Simulation summary

Compound	Symmetry	Theory	Result
monoclinic CS₅Y₆	C2/m, monoclinic	r²SCAN	interband ε2 (0.5 eV) 22; interband ε2 (0.75 eV) 25; interband ε2 (1 eV) 13; interband ε2 (1.25 eV) 6.0; interband ε2 (1.5 eV) 3.2; interband ε2 (2 eV) 1.6
tetragonal AuBa₂Ge₃Zn₄	P4̄m2, tetragonal	r²SCAN	interband ε2 (0.5 eV) 41; interband ε2 (0.75 eV) 27; interband ε2 (1 eV) 31; interband ε2 (1.25 eV) 21; interband ε2 (1.5 eV) 16; interband ε2 (2 eV) 20
orthorhombic InMg₂	Pmmn, orthorhombic	r²SCAN	interband ε2 (0.5 eV) 43; interband ε2 (0.75 eV) 28; interband ε2 (1 eV) 25; interband ε2 (1.25 eV) 53; interband ε2 (1.5 eV) 81; interband ε2 (2 eV) 31
hexagonal Hg₂Nd	P6/mmm, hexagonal	r²SCAN	interband ε2 (0.5 eV) 23; interband ε2 (0.75 eV) 27; interband ε2 (1 eV) 30; interband ε2 (1.25 eV) 24; interband ε2 (1.5 eV) 17; interband ε2 (2 eV) 19
BaNiPtGe2	I-4m2	r²SCAN	interband ε2 (3 eV) 8.0; interband ε2 (5 eV) 5.7
hexagonal CaMg₂Zn₃	P6₃/mmc, hexagonal	r²SCAN	interband ε2 (3 eV) 6.8; interband ε2 (5 eV) 3.5
La5PtIn2	Pbam	r²SCAN	interband ε2 (0.5 eV) 76; interband ε2 (0.75 eV) 52; interband ε2 (1 eV) 36; interband ε2 (1.25 eV) 28; interband ε2 (1.5 eV) 22; interband ε2 (2 eV) 17
tetragonal Au₂Ba₂In	P4/mbm, tetragonal	r²SCAN	interband ε2 (0.5 eV) 77; interband ε2 (0.75 eV) 34; interband ε2 (1 eV) 24; interband ε2 (1.25 eV) 14; interband ε2 (1.5 eV) 13; interband ε2 (2 eV) 9.6
tetragonal CMgSbSc₂	P4/mmm, tetragonal	r²SCAN	interband ε2 (0.5 eV) 11; interband ε2 (0.75 eV) 8.2; interband ε2 (1 eV) 8.9; interband ε2 (1.25 eV) 10; interband ε2 (1.5 eV) 12; interband ε2 (2 eV) 11
hexagonal AlC₂TaTi₂	P6₃/mmc, hexagonal	r²SCAN	interband ε2 (3 eV) 15; interband ε2 (5 eV) 12
orthorhombic B₂C₂Sc	Pbam, orthorhombic	r²SCAN	interband ε2 (0.5 eV) 11; interband ε2 (0.75 eV) 6.8; interband ε2 (1 eV) 5.5; interband ε2 (1.25 eV) 4.2; interband ε2 (1.5 eV) 4.9; interband ε2 (2 eV) 5.7
orthorhombic Ag₄CaGe₂	Cmmm, orthorhombic	r²SCAN	interband ε2 (3 eV) 7.4; interband ε2 (5 eV) 5.4
tetragonal SbY₂	I4/mmm, tetragonal	r2SCAN+rVV10	interband ε2 (3 eV) 12; interband ε2 (5 eV) 10
tetragonal AgAuZn₅	P4/mmm, tetragonal	r²SCAN	interband ε2 (0.5 eV) 34; interband ε2 (0.75 eV) 45; interband ε2 (1 eV) 49; interband ε2 (1.25 eV) 30; interband ε2 (1.5 eV) 25; interband ε2 (2 eV) 18
hexagonal CuN₃Ti₄	P6₃/mmc, hexagonal	r²SCAN	interband ε2 (3 eV) 8.1; interband ε2 (5 eV) 8.3
trigonal Bi₃SeTe₂	P3̄m1, trigonal	r2SCAN+rVV10	interband ε2 (3 eV) 20; interband ε2 (5 eV) 2.8
hexagonal Ag₆GaZn₆	P6/mmm, hexagonal	r²SCAN	interband ε2 (3 eV) 8.7; interband ε2 (5 eV) 3.4
tetragonal GePt₅Sc	P4/mmm, tetragonal	r²SCAN	interband ε2 (0.5 eV) 8.4; interband ε2 (0.75 eV) 14; interband ε2 (1 eV) 15; interband ε2 (1.25 eV) 18; interband ε2 (1.5 eV) 24; interband ε2 (2 eV) 41
rhombohedral Ga₃NiRh₄	R3̄m, rhombohedral	r²SCAN	interband ε2 (3 eV) 13; interband ε2 (5 eV) 5.5
tetragonal Cu₄P	I4̄2m, tetragonal	r²SCAN	interband ε2 (0.5 eV) 11; interband ε2 (0.75 eV) 16; interband ε2 (1 eV) 23; interband ε2 (1.25 eV) 25; interband ε2 (1.5 eV) 19; interband ε2 (2 eV) 21
orthorhombic CCa₂Co₂Si	Immm, orthorhombic	r²SCAN	interband ε2 (0.5 eV) 35; interband ε2 (0.75 eV) 13; interband ε2 (1 eV) 22; interband ε2 (1.25 eV) 15; interband ε2 (1.5 eV) 13; interband ε2 (2 eV) 10
orthorhombic GaGe₂In₂RhSc₃	Amm2, orthorhombic	r²SCAN	interband ε2 (3 eV) 19; interband ε2 (5 eV) 9.1
monoclinic Cu₃Pt₄	C2/m, monoclinic	r²SCAN	interband ε2 (0.5 eV) 118; interband ε2 (0.75 eV) 94; interband ε2 (1 eV) 76; interband ε2 (1.25 eV) 51; interband ε2 (1.5 eV) 37; interband ε2 (2 eV) 22
tetragonal InLaSn₆	P4/mmm, tetragonal	r²SCAN	interband ε2 (0.5 eV) 158; interband ε2 (0.75 eV) 97; interband ε2 (1 eV) 79; interband ε2 (1.25 eV) 66; interband ε2 (1.5 eV) 43; interband ε2 (2 eV) 26
monoclinic Ni₆TiZn₅	P2/m, monoclinic	r²SCAN	interband ε2 (0.5 eV) 68; interband ε2 (0.75 eV) 47; interband ε2 (1 eV) 39; interband ε2 (1.25 eV) 33; interband ε2 (1.5 eV) 29; interband ε2 (2 eV) 26
rhombohedral FePd₃	R3̄m, rhombohedral	r²SCAN	interband ε2 (0.5 eV) 57; interband ε2 (0.75 eV) 46; interband ε2 (1 eV) 38; interband ε2 (1.25 eV) 34; interband ε2 (1.5 eV) 26; interband ε2 (2 eV) 21
Ni2RhPt	I4/mmm	r²SCAN	interband ε2 (0.5 eV) 84; interband ε2 (0.75 eV) 55; interband ε2 (1 eV) 44; interband ε2 (1.25 eV) 42; interband ε2 (1.5 eV) 36; interband ε2 (2 eV) 25
LaYPt4Ge4	P4mm	r²SCAN	interband ε2 (0.5 eV) 54; interband ε2 (0.75 eV) 46; interband ε2 (1 eV) 30; interband ε2 (1.25 eV) 23; interband ε2 (1.5 eV) 18; interband ε2 (2 eV) 12
tetragonal Ag₂F₆Rb₃	I4/mmm, tetragonal	r²SCAN	interband ε2 (3 eV) 0.02; interband ε2 (5 eV) 0.31
hexagonal NbSn₆V₆	P6/mmm, hexagonal	r²SCAN	interband ε2 (3 eV) 14; interband ε2 (5 eV) 15
Ta2NbAu2	I4/mmm	r²SCAN	interband ε2 (3 eV) 22; interband ε2 (5 eV) 13
tetragonal Au₃BiSr₄	I4/mmm, tetragonal	r²SCAN	interband ε2 (3 eV) 5.5; interband ε2 (5 eV) 4.8